According to HSE06 + spin-orbit coupling, negative charge carriers (e⁻) in orthorhombic Bi₂MoO₆ (Cmce) has a peak thermoelectric power factor per relaxation time at 300 K of 7.1 ×10¹⁰ W/(m K² s), a peak thermoelectric power factor per relaxation time at 600 K of 14 ×10¹⁰ W/(m K² s) and a peak thermoelectric power factor per relaxation time at 900 K of 20 ×10¹⁰ W/(m K² s).
At the HSE06 + spin-orbit coupling level, negative charge carriers (e⁻) in cubic mercury telluride (F-43m) shows a peak thermoelectric power factor per relaxation time at 300 K of 0.68 ×10¹⁰ W/(m K² s), a peak thermoelectric power factor per relaxation time at 600 K of 2.1 ×10¹⁰ W/(m K² s) and a peak thermoelectric power factor per relaxation time at 900 K of 4.2 ×10¹⁰ W/(m K² s).